Calculations on BeZn2S3 (P3m1, trigonal) with PET-OMAD-S (machine-learned potential) yield a cell volume of 105.2 Å³ and a number of formula units Z of 1.
Calculations on K5SbO5 (C2, monoclinic) with DFT (r2SCAN) yield a unit-cell volume of 419.3 Å³, a number of atoms in the cell of 22 and a volume per atom of 19.06 Å³.
Calculations on LiC6 (P6/mmm) with DFT (r2SCAN) yield a cell volume of 59.15 Å³, a number of formula units Z of 1 and a volume per atom of 8.450 Å³.
With DFT (r2SCAN), we obtain for Lu2O3 (R-3c, rhombohedral) a volume of the unit cell (hexagonal axes) of 407.8 Å³ and a number of atoms in the cell of 30.
Calculations on Zn6S5Se (P3m1, trigonal) with DFT (r2SCAN) yield a unit cell volume of 241.2 Å³ and a number of formula units Z of 1.
With DFT (r2SCAN), we obtain for HgAs2 (Pna2_1, orthorhombic) a unit cell volume (Z = 4) of 331.5 Å³.
Calculations on Y2IrAgAl4 (Amm2, orthorhombic) with DFT (r2SCAN) yield a unit cell volume of 308.3 Å³, a number of atoms in the cell of 16 and a volume per atom of 19.27 Å³.
Calculations on Lu2AgSn (Fm-3m, cubic) with rev-vdW-DF2 yield a unit-cell volume of 378.1 Å³, a number of formula units Z of 4 and a volume per atom of 23.63 Å³.
With DFT (r2SCAN), we obtain for Cs2MgZrO4 (I-4, tetragonal) a conventional cell volume (Z = 2) of 326.6 Å³.
With DFT (r2SCAN), we obtain for Pd4Sn (I4/m, tetragonal) a unit cell volume (Z = 2) of 157.6 Å³ and a volume per atom of 15.76 Å³.
With DFT (r2SCAN), we obtain for La2Co4Ge3P (P4mm) a unit cell volume (Z = 1) of 167.9 Å³.
Calculations on ordered Hg0.5Cd0.5S2C2N2 (I-4, tetragonal) with DFT (r2SCAN) yield a volume of the unit cell (28 atoms) of 572.3 Å³.
With bond-order (force field), we obtain for Cd2SeTe (R3m) a cell volume V (hexagonal axes) of 367.9 Å³, a number of formula units Z of 3 and a volume per atom of 30.66 Å³.
Calculations on KNiF4 (C2/m, monoclinic) with PBE+U yield a cell volume (Z = 8) of 668.2 Å³.
With hybrid DFT (HSE06), we obtain for RbBaP (Pnma, orthorhombic) a unit cell volume (12 atoms) of 445.0 Å³.
Calculations on FeH(OH)F2·H2O (C2/m, monoclinic) with r2SCAN+rVV10 yield a cell volume of 315.7 Å³ and a number of atoms in the cell of 36.